Computed values

We ran r2SCAN on La<sub>3</sub>Ir<sub>4</sub>Ga<sub>7</sub> (C2/m) and found that its mean Bader basin volume (La) is 20.3 Å³, its mean Bader basin volume (Ir) is 24.4 Å³ and its mean Bader basin volume (Ga) is 16.0 Å³.
When Ti<sub>5</sub>Cr<sub>7</sub> (P-3m1) is calculated with r2SCAN, the mean Bader basin volume (Ti) is 11.2 Å³ and the mean Bader basin volume (Cr) is 15.7 Å³.
We ran r2SCAN on C-type Y<sub>2</sub>O<sub>3</sub> and found that its mean Bader basin volume (Y) is 12.9 Å³ and its mean Bader basin volume (O) is 16.3 Å³.
We ran r2SCAN on Sc<sub>4</sub>Sb<sub>2</sub>O (I4/mmm) and found that its mean Bader basin volume (Sc) is 12.4 Å³, its mean Bader basin volume (Sb) is 38.9 Å³ and its mean Bader basin volume (O) is 12.6 Å³.
We ran r2SCAN on Ag<sub>2</sub>Ga<sub>3</sub> (P-3m1) and found that its mean Bader basin volume (Ag) is 19.4 Å³ and its mean Bader basin volume (Ga) is 18.3 Å³.
When Y<sub>2</sub>BiRuO<sub>8</sub> (Cmmm) is calculated with r2SCAN, the mean Bader basin volume (Y) is 12.4 Å³, the mean Bader basin volume (Bi) is 14.3 Å³, the mean Bader basin volume (Ru) is 10.2 Å³ and the mean Bader basin volume (O) is 14.3 Å³.
We ran r2SCAN on Ta2AlC (R3m) and found that its mean Bader basin volume (Ta) is 15.0 Å³, its mean Bader basin volume (Al) is 16.4 Å³ and its mean Bader basin volume (C) is 10.6 Å³.
We ran r2SCAN+rVV10 on NiAs-type LaI and found that its mean Bader basin volume (La) is 29.5 Å³ and its mean Bader basin volume (I) is 36.1 Å³.
When UV<sub>3</sub>O<sub>10</sub> (P-1) is calculated with r2SCAN+U, the mean Bader basin volume (U) is 14.3 Å³, the mean Bader basin volume (V) is 6.7 Å³ and the mean Bader basin volume (O) is 13.6 Å³.
When Ti<sub>2</sub>VCuN (P4/mmm) is calculated with r2SCAN, the mean Bader basin volume (Ti) is 10.6 Å³, the mean Bader basin volume (V) is 12.1 Å³, the mean Bader basin volume (Cu) is 20.6 Å³ and the mean Bader basin volume (N) is 10.8 Å³.
When CaCu<sub>2</sub>GaGe (Imm2) is calculated with r2SCAN, the mean Bader basin volume (Ca) is 13.6 Å³, the mean Bader basin volume (Cu) is 16.7 Å³, the mean Bader basin volume (Ga) is 17.4 Å³ and the mean Bader basin volume (Ge) is 22.3 Å³.
When YAu<sub>2</sub>Ga<sub>4</sub> (Pnma) is calculated with r2SCAN, the mean Bader basin volume (Y) is 15.8 Å³, the mean Bader basin volume (Au) is 24.3 Å³ and the mean Bader basin volume (Ga) is 16.2 Å³.